Calculations on rhombohedral In₂Pt₃S₂ (R3̄m) with DFT-r2SCAN yield a cell volume V (hexagonal axes) of 406.4 Å³, a number of formula units Z of 3 and a volume per atom of 19.35 Å³. With DFT-r2SCAN, we obtain for orthorhombic Rh₅TiZr₆ (Immm) a unit cell volume of 431.8 Å³ and a number of atoms in the cell of 24. With r²SCAN+U, we obtain for monoclinic TiZnY₂O₆ (P2₁/m) a unit cell volume of 257.0 Å³, a number of formula units Z of 2 and a volume per atom of 12.85 Å³. Calculations on tetragonal MoHf₂Ge₂ (P4/mbm) with DFT-HSE06 yield a unit cell volume (Z = 2) of 173.3 Å³. With DFT-r2SCAN, we obtain for cubic SiNF (P2₁3) a unit cell volume (Z = 4) of 118.6 Å³. With DFT-r2SCAN, we obtain for V5Cr (Cmmm) a volume of the unit cell (Z = 2) of 155.3 Å³ and a volume per atom of 12.94 Å³. Calculations on Ta2Nb3Ni17TlSb2 (P4/mmm) with DFT-r2SCAN yield a volume of the unit cell (Z = 1) of 351.0 Å³ and a volume per atom of 14.04 Å³. With DFT (LDA), we obtain for tetragonal Ni₅CoPt₄ (P4/mmm) a cell volume of 120.6 Å³ and a number of atoms in the cell of 10. Calculations on orthorhombic Mn₄Sb₂O₉ (Pbcn) with r²SCAN+U yield a cell volume V (Z = 4) of 717.0 Å³. Calculations on tetragonal Rh₂CaGeP (I4mm) with r²SCAN+D3(BJ) yield a unit-cell volume (Z = 2) of 164.5 Å³ and a volume per atom of 16.45 Å³. With DFT-PBE, we obtain for HfTi2VO8 (Pmmm) a conventional cell volume (12 atoms) of 133.1 Å³. Calculations on vacancy-ordered double perovskite cesium tellurium iodide with SevenNet-0+D3(BJ) (machine-learned potential) yield a unit cell volume of 1585 Å³ and a number of atoms in the cell of 36. Calculations on rhombohedral Zn₅Cd₂STe₆ (R3m) with DFT-PBE yield a unit-cell volume (hexagonal axes) of 1259 Å³ and a number of atoms in the cell of 42. Calculations on monoclinic V₂TiCr₂O₁₀ (P2₁/m) with r²SCAN+U yield a unit cell volume (Z = 4) of 673.2 Å³ and a volume per atom of 11.22 Å³. With MACE-MPA-0 (machine-learned potential), we obtain for tetragonal ZnCu₂Ti (P4/mmm) a unit cell volume (4 atoms) of 55.35 Å³. Calculations on triclinic Zn₂C₈O₈N₁₂H₂₀ICl₃ (P1) with HSE06+D3 yield a unit cell volume (54 atoms) of 581.0 Å³ and a volume per atom of 10.76 Å³. With SevenNet-l3i5 (machine-learned potential), we obtain for orthorhombic Al₆Co₅Ag (Cmmm) a unit-cell volume of 296.7 Å³ and a number of atoms in the cell of 24. Calculations on monoclinic ScCeCl₅ (P2₁/m) with r²SCAN+U yield a volume of the conventional unit cell of 345.9 Å³ and a number of atoms in the cell of 14. With DFT-r2SCAN, we obtain for monoclinic ZnSn₂Pb₃Te₆ (C2/m) a unit cell volume (24 atoms) of 775.0 Å³ and a volume per atom of 32.29 Å³. Calculations on GdAl4 (Imma) with DFT-r2SCAN yield a unit cell volume of 380.2 Å³ and a number of atoms in the cell of 20. With DFT (LDA), we obtain for orthorhombic CuAuIn (Imma) a cell volume V (12 atoms) of 198.3 Å³. With SevenNet-l3i5 (machine-learned potential), we obtain for hexagonal AgMg₁₄Sb (P6̄m2) a volume of the conventional unit cell of 358.1 Å³, a number of atoms in the cell of 16 and a volume per atom of 22.38 Å³. With SevenNet-0 (machine-learned potential), we obtain for Ge2ZrSnO6 (I4mm) a cell volume (Z = 2) of 278.9 Å³. With r²SCAN+rVV10, we obtain for monoclinic Bi₂Ir₃Ta₃ (P2₁/m) a conventional cell volume of 1604 Å³ and a number of formula units Z of 10. With PET-OMat-S (machine-learned potential), we obtain for Fe2PtPdNi2 (P4/mmm) a cell volume V of 76.98 Å³ and a number of formula units Z of 1. With DFT-PBEsol, we obtain for VRhZn (P4/nmm) a cell volume V of 79.08 Å³, a number of formula units Z of 2 and a volume per atom of 13.18 Å³. With rev-vdW-DF2, we obtain for rhombohedral GeSi₃C₆ (R3m) a cell volume V (hexagonal axes) of 305.0 Å³ and a number of formula units Z of 3. With DFT-PBEsol, we obtain for Mg3HfAu4 (P4/mmm) a cell volume (8 atoms) of 141.7 Å³ and a volume per atom of 17.72 Å³. With DFT-r2SCAN, we obtain for rhombohedral Mo₂BaRb₂O₈ (R3̄m) a volume of the unit cell (hexagonal axes) of 709.0 Å³ and a number of formula units Z of 3. With DFT-r2SCAN, we obtain for monoclinic In₂Sr₃As₄ (C2/m) a volume of the unit cell (Z = 2) of 547.6 Å³. Calculations on half-Heusler HfPtGe (F-43m) with DFT (LDA) yield a volume of the unit cell of 223.5 Å³ and a number of atoms in the cell of 12. Calculations on delta-Al3Ni2 (P-3m1) with PET-MAD-S 1.6 (machine-learned potential) yield a volume of the unit cell of 67.69 Å³ and a number of formula units Z of 1.